{"compound": "TmFe5P3", "space_group": "Pnma", "method": "r²SCAN", "minimum Fe–P interatomic distance [angstrom]": 2.27, "minimum Tm–P interatomic distance [angstrom]": 2.80}
{"compound": "tetragonal Hf2Sc3Si4", "space_group": "P41212", "method": "r²SCAN", "Si–Si nearest-neighbor distance [angstrom]": 2.49, "minimum Hf–Si interatomic distance [angstrom]": 2.63, "minimum Sc–Si interatomic distance [angstrom]": 2.72}
{"compound": "RbAgYCl6", "space_group": "C2", "method": "r²SCAN+rVV10", "minimum Ag–Cl interatomic distance [angstrom]": 2.46, "minimum Y–Cl interatomic distance [angstrom]": 2.57, "minimum Rb–Cl interatomic distance [angstrom]": 3.23}
{"compound": "RbCaErBr6", "space_group": "P-31c", "method": "r²SCAN+rVV10", "minimum Er–Br interatomic distance [angstrom]": 2.77, "minimum Ca–Br interatomic distance [angstrom]": 2.88, "minimum Rb–Br interatomic distance [angstrom]": 3.37}
{"compound": "C15H12ClN3O4", "space_group": "Cc", "method": "r²SCAN+rVV10", "minimum H–N interatomic distance [angstrom]": 1.03, "minimum C–H interatomic distance [angstrom]": 1.08, "minimum O–N interatomic distance [angstrom]": 1.23, "minimum C–O interatomic distance [angstrom]": 1.24, "minimum C–N interatomic distance [angstrom]": 1.28, "C–C nearest-neighbor distance [angstrom]": 1.37}
{"compound": "rhombohedral Rb2CeB2O6", "space_group": "R-3m", "method": "r²SCAN", "minimum B–O interatomic distance [angstrom]": 1.38, "minimum Ce–O interatomic distance [angstrom]": 2.25, "minimum Rb–O interatomic distance [angstrom]": 2.95}
{"compound": "monoclinic Na2LaCO7P", "space_group": "P21/m", "method": "r²SCAN", "minimum C–O interatomic distance [angstrom]": 1.25, "minimum P–O interatomic distance [angstrom]": 1.53, "minimum Na–O interatomic distance [angstrom]": 2.29, "minimum La–O interatomic distance [angstrom]": 2.40}
{"compound": "alluaudite-type AgMn3H2As3O12", "method": "r²SCAN+U", "minimum H–O interatomic distance [angstrom]": 1.08, "minimum As–O interatomic distance [angstrom]": 1.67, "minimum Mn–O interatomic distance [angstrom]": 2.11, "minimum Ag–O interatomic distance [angstrom]": 2.39}
{"compound": "Pd2VAl", "space_group": "P4/mmm", "method": "r²SCAN", "minimum Pd–Al interatomic distance [angstrom]": 2.59, "minimum Pd–V interatomic distance [angstrom]": 2.81}
{"compound": "orthorhombic Sn3AlBa4", "space_group": "Pmm2", "method": "r²SCAN", "minimum Al–Sn interatomic distance [angstrom]": 2.87, "Sn–Sn nearest-neighbor distance [angstrom]": 2.96, "minimum Ba–Sn interatomic distance [angstrom]": 3.63, "minimum Ba–Al interatomic distance [angstrom]": 3.66}
{"compound": "monoclinic Ni3FeP4O16", "space_group": "Pm", "method": "r²SCAN+U", "minimum P–O interatomic distance [angstrom]": 1.51, "minimum Ni–O interatomic distance [angstrom]": 1.88, "minimum Fe–O interatomic distance [angstrom]": 1.92}
{"compound": "orthorhombic Pd5Sr2Sb3", "space_group": "Ibam", "method": "r²SCAN", "minimum Pd–Sb interatomic distance [angstrom]": 2.60, "minimum Sr–Pd interatomic distance [angstrom]": 3.22}
{"compound": "tetragonal HgLiPO4", "space_group": "P-421m", "method": "r²SCAN+rVV10", "minimum P–O interatomic distance [angstrom]": 1.54, "minimum Li–O interatomic distance [angstrom]": 1.95, "minimum Hg–O interatomic distance [angstrom]": 2.07}
{"compound": "monoclinic AuSrBaO3", "space_group": "C2/m", "method": "r²SCAN", "minimum Au–O interatomic distance [angstrom]": 2.07, "minimum Sr–O interatomic distance [angstrom]": 2.47, "minimum Ba–O interatomic distance [angstrom]": 2.55}
{"compound": "BiAlO3", "space_group": "P4mm", "method": "r²SCAN", "minimum Al–O interatomic distance [angstrom]": 1.77, "minimum Bi–O interatomic distance [angstrom]": 2.32}
{"compound": "orthorhombic Zn6MgLa5", "space_group": "Immm", "method": "r²SCAN", "minimum Mg–Zn interatomic distance [angstrom]": 2.95, "minimum La–Zn interatomic distance [angstrom]": 3.10}